Calculated properties

Crystal	Symmetry	Method	Lightness in the CIE L*a*b* color space	CIELAB a*	b* value	Chroma in the CIE L*a*b* colour space
monoclinic Pd8SiBi2	C2/m, monoclinic	r2SCAN	79	0.00	7	7
orthorhombic TiWB	Fmmm, orthorhombic	r2SCAN	78	-2	2	3